DFT results

With r²SCAN, we obtain for AlHfVO₆ in #14 a ρ of 4.95 g/cm³, a signed distance to the hull of all other phases (positive above) of 23 meV per atom and a cohesive energy of 6.67 eV atom⁻¹.